Calculated properties

Calculations on Ag2CuF6Ga in P2_1/c with r2SCAN meta-GGA yield a volume per atom of 12.7 Å³ per atom.

With r2SCAN+rVV10, we obtain for Sb8Se9 in R-3m a volume per atom of 27.8 Å³ per atom.